Calculated properties

r2SCAN+rVV10 predicts that Nb2TaTe6 (space group C2/m) has a Ta 5d partial density of states at the Fermi level per eV per Ta atom of 0.56, a Nb 4d partial density of states at the Fermi level per eV per Nb atom of 1.22, a Te 5s partial density of states at the Fermi level per eV per Te atom of 0.011 and a Te 5p partial density of states at the Fermi level per eV per Te atom of 0.22.